- CuYBaS3 [Cmcm]: r2SCAN meta-GGA average volume per atom 23.2 A^3/atom